{"compound": "Ca₂PbO₄", "space_group": "Pbam, orthorhombic", "system": "temp. 600 K", "method": "r2SCAN", "50% quantile of the κ_L-weighted phonon frequency distribution [cm⁻¹]": 67, "90% quantile of the κ_L-weighted phonon frequency distribution [cm⁻¹]": 251}
{"compound": "scheelite ThGeO₄", "system": "temp. 300 K", "method": "r2SCAN", "50% quantile of the κ_L-weighted phonon frequency distribution [cm⁻¹]": 54, "90% quantile of the κ_L-weighted phonon frequency distribution [cm⁻¹]": 232}
{"compound": "MoAl3", "space_group": "C2/m", "system": "at 300 K", "method": "r2SCAN", "50% quantile of the κ_L-weighted phonon frequency distribution [cm⁻¹]": 99, "90% quantile of the κ_L-weighted phonon frequency distribution [cm⁻¹]": 239}
{"compound": "MnIn₂AlS₆", "space_group": "C2/c, monoclinic", "system": "temp. 300 K", "method": "r2SCAN", "50% quantile of the κ_L-weighted phonon frequency distribution [cm⁻¹]": 30, "90% quantile of the κ_L-weighted phonon frequency distribution [cm⁻¹]": 78}